At the PET-OMAD-S (machine-learned potential) level, NbW3 (Fm-3m) shows a unit-cell volume (Z = 4) of 257.5 Å³.